Simulation summary

C5H12MnN2O9 in P-1
functional: r2SCAN+U+rVV10
energy above hull (E_hull): 111 meV per atom
mass density: 1.87 g/cm3

Cs4HfS4 in I-42m
functional: r2SCAN+rVV10
electron effective mass: 0.92 m₀

InO3Ru in P2/c
functional: r2SCAN
mass density: 7.71 g/cm3
formation energy with respect to competing phases: 95 meV per atom
cohesive energy per atom: 4.81 eV atom⁻¹
density of states at the Fermi level: 0.04 per eV per atom

C26H36N2O2 in P-1
functional: r2SCAN+rVV10
C11: 17.0 GPa
C12: 8.9 GPa
C13: 5.4 GPa
C22: 19.1 GPa
C23: 7.5 GPa
C33: 42.0 GPa